Gd₂NClI₂ (space group No. 115) by HSE06 hybrid DFT (remark: another spin order may be lower) => magnetic moment per formula unit 14.00 μB
yttrium copper silicide Y₃Cu₄Si₄ (space group No. 71) by r2SCAN meta-GGA => magnetic moment 0.00 μB/formula unit
Sc4Te4Se (space group C2/m) by r2SCAN+rVV10 => total spin moment per formula unit 0.00 μB
aluminum molybdenum oxide AlMoO₃ (space group No. 194) by r2SCAN+U => net magnetic moment 0.00 μB/formula unit